Simulation summary

r²SCAN+rVV10 run on a-Te-As-Ge (32 at.% As and 30 at.% Ge, balance Te) (remark: a learned potential made the glass) finished: mass density = 5.27 g/cm3
r2SCAN run on KBa₃GeSe₃ (space group I4̄3m) finished: ρ = 4.35 g/cm3, decomposition energy ΔEd (compound minus competing phases) = 84 meV/atom, energy of cohesion = 4.08 eV/atom
r²SCAN+rVV10 run on TeSe₅ (space group C2) finished: ρ = 5.18 g/cm3, decomposition energy ΔEd (compound minus competing phases) = 1 meV/atom, energy of cohesion = 2.67 eV/atom
r2SCAN run on InHfS2 (space group R3m) finished: ρ = 6.27 g/cm3, decomposition energy ΔEd (compound minus competing phases) = 70 meV/atom, energy of cohesion = 4.95 eV/atom, total DOS at the Fermi energy = 0.42 per eV per atom
r2SCAN run on Cu3Mn3S8 (space group R-3m) finished: ρ = 4.30 g/cm3, decomposition energy ΔEd (compound minus competing phases) = 23 meV/atom, energy of cohesion = 3.85 eV/atom, total DOS at the Fermi energy = 0.33 per eV per atom
r2SCAN run on Zr8O2N3 (space group C2/m) finished: ρ = 6.92 g/cm3, decomposition energy ΔEd (compound minus competing phases) = 49 meV/atom, energy of cohesion = 6.84 eV/atom, total DOS at the Fermi energy = 0.47 per eV per atom
r2SCAN run on W5Ge2 (space group I4/mmm) finished: ρ = 16.32 g/cm3, energy of cohesion = 6.73 eV/atom, total DOS at the Fermi energy = 0.329 per eV per atom
r2SCAN run on Th₂Mn₃Ni₇ (space group P6̄2m) finished: ρ = 9.72 g/cm3, decomposition energy ΔEd (compound minus competing phases) = 48 meV/atom, energy of cohesion = 4.81 eV/atom, total DOS at the Fermi energy = 0.59 per eV per atom
PBEsol run on La₄RuNi₃ (space group Pmm2) finished: ρ = 7.956 g/cm3, average nearest-neighbor distance = 2.792 Å, unit-cell parameter a = 3.855 Å, b-axis length = 4.183 Å, length of lattice vector c = 10.78 Å, mean Ni-site bond distance (CN = 9) = 2.898 Å
PBEsol run on Cr₂FeNi₃ (space group P4/mmm) finished: ρ = 8.727 g/cm3, average nearest-neighbor distance = 2.417 Å, unit-cell parameter a = 2.417 Å, length of lattice vector c = 10.94 Å, mean Cr-site bond distance (CN = 12) = 2.474 Å
r2SCAN run on MgBe3H4F4 (space group C2) finished: ρ = 1.515 g/cm3, average nearest-neighbor distance = 1.504 Å, unit-cell parameter a = 6.569 Å, b-axis length = 6.867 Å, length of lattice vector c = 6.399 Å, conventional-cell β = 94.00 degrees
r2SCAN run on Si₂AsH₄ (space group Fddd) finished: ρ = 1.03 g/cm3, decomposition energy ΔEd (compound minus competing phases) = 28 meV/atom, energy of cohesion = 3.09 eV/atom